Computed values

HSE gives Cl on O's site in delafossite YCuO2 (R-3m) (remark: further charges may be stable) a charge-state transition level (+1/0) referenced to the VBM of 2.76 eV, a donor ionization energy (+1/0) of 1.15 eV, an acceptor ionization energy (0/−1) of 2.98 eV and a charge-state transition level (0/−1) under the CBM of 0.94 eV.

r²SCAN predicts that Ba₆Sr₇ (R3̄m, No. 166) has a DOS(E_F) of 0.77 per eV per atom.

r2SCAN+U+rVV10 predicts that MnV₅Cl₁₂ (C2/m, No. 12) has an avg. spin mag. moment per Mn (own + induced) of 5 Bohr magnetons.

GGA-PBEsol gives CuPt-ordered GaP₀.₅As₀.₅ a directional harmonic mean hole mass ⟨1/m_h*⟩⁻¹ of 0.140 m_0.

r²SCAN gives Mg₇Zr₂ (P3̄1m, No. 162) a Zr 4d contribution to N(E_F) in states per eV per Zr atom of 1.24.

r2SCAN+rVV10 gives Fm-3m HoTe(100) on R-3m CuAlO2(11-20) (remark: this method failed a lab check: work of separation) a work of separation of 0.944 J m-2.

HSE gives Mg2C (Fm-3m) an electronic dielectric constant of 7.57, a refractive index (RI) of 2.75, a birefringence magnitude of 0.000, a below-bandgap Fresnel reflectance of 0.218 and an α_e of 6.53 Å³ per formula unit.

r2SCAN shifted to the HSE06 gap gives In(SO4)(OH) (C2/c) an optical absorption edge at 1 μm⁻¹ (direct transitions only) of 6.01 eV, a calculated optical absorption onset relative to E_g of 0.62 eV, an optical absorption edge at 10 μm⁻¹ (direct transitions only) of 7.34 eV, an absorption coefficient at 589 nm from direct transitions of 0.00 per μm and a theoretical maximum power conversion efficiency of a 0.5 μm thick solar cell from direct absorption of 0.0 %.